First-principles data

| formula | symmetry | functional | result |
|---|---|---|---|
| In1 Li1 Pd1 Ru1 | F-43m, cubic | DFT-HSE06 | conventional cell volume (16 atoms) 240.7 Å³ |
| Ge1 Ni8 | I4/mmm, tetragonal | DFT-PBEsol | conventional cell volume 191.0 Å³; number of formula units Z 2 |
| NaCl-type thallium bromide | - | DFT-r2SCAN | conventional cell volume 298.6 Å³; number of formula units Z 4; volume per atom 37.33 Å³ |
| Sr3Lu2O5Br2 | I4/mmm | DFT-PBE | conventional cell volume 473.8 Å³; number of atoms in the cell 24; volume per atom 19.74 Å³ |